DFT results

Crystal; Symmetry; System; Theory; Remark; Result
ZnO; -; complex formed by a missing O atom and a missing O atom; r2SCAN meta-GGA; -; "pairing energy (positive means attraction) for (v_O–v_O)•• from v_O× + v_O•• 0.26 eV; pairing energy (positive means attraction) for (v_O–v_O)× from v_O× + v_O× -0.07 eV"
alpha-Al2O3; -; complex formed by F at the O position and an O self-interstitial; HSE06 hybrid DFT; the host may rearrange around F_O–O_i(+2); pairing energy (positive means attraction) for (F_O–O_i)•• from F_O• + O_i• 0.12 eV
monoclinic Ga2O3; -; complex formed by Si at the Ga position and Ti at the Ga position; r2SCAN meta-GGA; -; "pairing energy (positive means attraction) for (Si_Ga–Ti_Ga)•• from Si_Ga• + Ti_Ga• -0.26 eV; pairing energy (positive means attraction) for (Si_Ga–Ti_Ga)• from Si_Ga• + Ti_Ga× 0.02 eV"
monoclinic ZrO2; P21/c; C on O's site next to N on O's site; r2SCAN meta-GGA; "C_O(+6) may not be converged; a level of C_O–N_O may be missing"; pairing energy (positive means attraction) for (C_O–N_O)••••• from C_O•••••• + N_O′ 3.13 eV
AlN; -; complex formed by C at the N position and Ca at the Al position; HSE06 hybrid DFT; -; "pairing energy (positive means attraction) for (C_N–Ca_Al)× from C_N× + Ca_Al× 1.06 eV; pairing energy (positive means attraction) for (C_N–Ca_Al)′ from C_N× + Ca_Al′ 0.71 eV; pairing energy (positive means attraction) for (C_N–Ca_Al)′′ from C_N′ + Ca_Al′ -0.89 eV"
4H-SiC; -; complex formed by As at the Si position and Cl at the C position; r2SCAN meta-GGA; -; "pairing energy (positive means attraction) for (As_Si–Cl_C)••• from As_Si• + Cl_C•• -0.48 eV; pairing energy (positive means attraction) for (As_Si–Cl_C)•• from As_Si• + Cl_C• 0.80 eV; pairing energy (positive means attraction) for (As_Si–Cl_C)• from As_Si• + Cl_C× 1.05 eV; pairing energy (positive means attraction) for (As_Si–Cl_C)× from As_Si• + Cl_C′ 1.34 eV"
monoclinic HfO2; P21/c; Ca on Hf's site next to La on Hf's site; PBE0; "the host may rearrange around Ca_Hf–La_Hf(0); the host may rearrange around Ca_Hf(0)"; pairing energy (positive means attraction) for (Ca_Hf–La_Hf)× from Ca_Hf× + La_Hf× 0.90 eV